DFT results

Within r2SCAN, YTi2O5F (space group Cm, monoclinic) is found to have an E_form of -3.62 eV/atom.